| Crystal | Space group | Functional | Remark | Result |
|---|---|---|---|---|
| H$_{4}$GeNBr$_{3}$ | R3 | r2SCAN+D3(BJ) | - | unit cell volume (hexagonal axes) 539.9 Å³; number of atoms in the cell 27 |
| AlRu$_{4}$ | I4/m | PET-OMat-S (machine-learned potential) | - | conventional cell volume 139.1 Å³; number of formula units Z 2 |
| C6H7BrO3 | P1 | r2SCAN+D3(BJ) | - | unit cell volume (Z = 1) 166.4 Å³ |
| InGaSe2 | R3m | PBE+D3(BJ) | - | cell volume (hexagonal axes, 12 atoms) 321.7 Å³ |
| NbBiLi$_{2}$O$_{6}$ | P4/m | LDA | - | volume of the unit cell 116.9 Å³; number of atoms in the cell 10 |
| Ga$_{4}$Te$_{2}$SeS | Cm | r2SCAN+D3(BJ)-ATM | - | volume of the conventional unit cell 432.1 Å³; number of formula units Z 2 |
| PbSrAsI | Pmm2 | PET-OMat-S+D3(BJ) (machine-learned potential) | - | unit-cell volume 182.1 Å³; number of formula units Z 1 |
| PdMg$_{5}$ | P4/mmm | EAM (force field) | doubtful: it relaxed to a cell whose proportions differ from the given one's by over 8% | unit cell volume (Z = 1) 127.1 Å³ |
| Cd$_{2}$SnS$_{2}$Se | I4mm | GGA-PBEsol | - | conventional cell volume 262.6 Å³; number of formula units Z 2 |
| GaY$_{2}$CaO | P4/mmm | r²SCAN | - | cell volume (Z = 1) 103.8 Å³ |
| CuGaBTe4 | I-4 | PET-OMAD-S (machine-learned potential) | - | cell volume (Z = 2) 351.4 Å³ |
| SnCaTe$_{2}$ | Cmcm | HSE06+D3 | - | unit-cell volume (16 atoms) 481.9 Å³; volume per atom 30.12 Å³ |